| formula | symmetry | theory | result |
|---|---|---|---|
| SrScAu2Ga2 | P-3m1 | BEEF-vdW | conventional cell volume 134.9 Å³; number of atoms in the cell 6 |
| Cu$_3$BaSi | P4/nmm, tetragonal | r2SCAN | conventional cell volume (10 atoms) 189.7 Å³; volume per atom 18.97 Å³ |
| wurtzite BeO | P63mc | PBEsol | unit cell volume (Z = 2) 27.46 Å³ |
| Cd8SSe7 | P3m1 | r2SCAN | unit cell volume 454.6 Å³; number of formula units Z 1 |
| CuAu$_2$Ge$_4$ | R-3m, rhombohedral | PET-OMat-S (machine-learned potential) | volume of the unit cell (hexagonal axes) 404.8 Å³; number of formula units Z 3; volume per atom 19.28 Å³ |
| In$_4$N$_2$AsSb | P-4m2, tetragonal | PBEsol | volume of the conventional unit cell (Z = 1) 179.1 Å³; volume per atom 22.39 Å³ |
| Zn$_2$SiO$_3$Se | I4/mmm, tetragonal | r²SCAN+rVV10 | conventional cell volume 900.5 Å³; number of atoms in the cell 56 |
| Bi$_2$Au$_5$Sr$_{10}$Sb$_3$ | I4/mmm, tetragonal | r²SCAN+rVV10 | unit-cell volume (Z = 2) 1218 Å³; volume per atom 30.44 Å³ |
| HgPbB$_4$C$_{16}$N$_{16}$ | P-3m1, trigonal | HSE06+D3 | conventional cell volume (38 atoms) 654.4 Å³ |
| RhY$_2$Sb | Pnma, orthorhombic | r2SCAN | unit cell volume (16 atoms) 409.0 Å³; volume per atom 25.56 Å³ |
| Hg$_3$CdO$_4$ | Pm-3m, cubic | HSE06 | unit cell volume 111.6 Å³; number of formula units Z 1; volume per atom 13.96 Å³ |
| 3R-WS2 | R3m | r²SCAN+rVV10 | cell volume (hexagonal axes, Z = 3) 162.5 Å³ |